Computed values

crystal, symmetry, functional, zero-frequency electronic refractive index, optical permittivity ε_opt, n(589 nm), birefringence in the long-wavelength limit, birefringence Δn at 589 nm, direct absorption onset at α = 1 μm⁻¹ [eV]
RuSnSbO6, P42nm, r2SCAN shifted to the HSE06 gap, 2.24, 5.03, 2.45, 0.225, 0.381, 2.06